Na1 Pd7 (space group P6$_3$/mmc, hexagonal)
functional: r2SCAN
unit cell volume: 242.9 Å³
number of atoms in the cell: 16

Hf13 N12 Te12 (space group P2/m, monoclinic)
functional: r2SCAN
unit cell volume: 735.9 Å³
number of atoms in the cell: 37
volume per atom: 19.89 Å³